DFT results

r2SCAN+rVV10 run on Ti₂SeS₂ in No. 139 finished: magnetic moment = 0.00 μB per formula unit
r2SCAN run on KCuFeSe2 in P21/c finished: magnetic moment = 0.00 μB per formula unit
r2SCAN run on Fe₂CoPd in No. 123 (remark: another spin order may be lower) finished: magnetic moment = 8.26 μB per formula unit
r2SCAN run on RuOsSi₃ in No. 60 finished: magnetic moment = 0.00 μB per formula unit
r2SCAN+U run on Mg7NiO8 in P4/mmm finished: magnetic moment = 0.00 μB per formula unit
r2SCAN run on Ca₂ZnO₃ in No. 36 finished: magnetic moment = 0.00 μB per formula unit
r2SCAN+rVV10 run on Sr2Ag2C12Se3 in P3 finished: magnetic moment = 0.00 μB per formula unit
r2SCAN run on TaMnRuAl in No. 99 finished: magnetic moment = 0.00 μB per formula unit
r2SCAN run on SrCoSi in No. 129 finished: magnetic moment = 0.00 μB per formula unit
TPSS run on VSn₂Se₄Te₂ in No. 12 (remark: not the ground state) finished: magnetic moment = 1.59 μB per formula unit
r2SCAN+rVV10 run on CaLu2Te4 in P2/m finished: magnetic moment = 0.00 μB per formula unit
r2SCAN+rVV10 run on α-CuAlCl₄ finished: magnetic moment = 0.00 μB per formula unit
r2SCAN run on Cs₂AgF₅ in No. 123 finished: magnetic moment = 0.9 μB per formula unit
r2SCANh run on T-YTaO4 in I41/a finished: magnetic moment = 0.00 μB per formula unit
r2SCAN+rVV10 run on CuBr₂ in No. 122 finished: magnetic moment = 0.00 μB per formula unit
r2SCAN run on LiSr₃TaO₆ in No. 167 finished: magnetic moment = 0.00 μB per formula unit